formula; space group; functional; result
Sr3Ta5O15; P4/mbm, No. 127; r2SCAN meta-GGA; "Ta–O nearest-neighbor distance 1.97 Å; Sr–O nearest-neighbor distance 2.71 Å"
Zr2Rh5Si3; Cmc21; r2SCAN meta-GGA; "Rh–Si nearest-neighbor distance 2.32 Å; Zr–Si nearest-neighbor distance 2.67 Å; Zr–Rh nearest-neighbor distance 2.77 Å"
CePrO2Te; I4mm, No. 107; r2SCAN meta-GGA; "Ce–O nearest-neighbor distance 2.35 Å; Pr–O nearest-neighbor distance 2.38 Å; Pr–Te nearest-neighbor distance 3.53 Å"
Zr3Ni4; R-3, No. 148; r2SCAN meta-GGA; "Zr–Ni nearest-neighbor distance 2.52 Å; Ni–Ni nearest-neighbor distance 2.61 Å"